DFT results

With r2SCAN+D3(BJ), we obtain for ordered Hf2In0.5Ga0.5N in P-6m2 a cell volume (8 atoms) of 126.9 Å³.
With PBE+D3(BJ), we obtain for β-NaS in P63/mmc a volume of the unit cell (8 atoms) of 170.3 Å³.
With PET-OMat-S (machine-learned potential), we obtain for In3P2Sb in I-4m2 a unit cell volume of 355.1 Å³, a number of atoms in the cell of 12 and a volume per atom of 29.60 Å³.
Calculations on ordered NbMo0.5W0.5S3Se in P1 with rev-vdW-DF2 yield a unit cell volume of 228.6 Å³ and a number of atoms in the cell of 12.
With BLYP, we obtain for Co2AgSn4 in R-3m a unit cell volume (hexagonal axes) of 461.1 Å³, a number of formula units Z of 3 and a volume per atom of 21.96 Å³.
With r2SCAN meta-GGA, we obtain for PdCrO4 in Cmmm a unit cell volume of 119.5 Å³, a number of formula units Z of 2 and a volume per atom of 9.960 Å³.
With r2SCAN+D3(BJ), we obtain for H3OBr in R3m a volume of the conventional unit cell (hexagonal axes, Z = 3) of 194.3 Å³.
Calculations on cubic cesium lead triiodide with AM05 yield a unit-cell volume of 254.5 Å³, a number of formula units Z of 1 and a volume per atom of 50.90 Å³.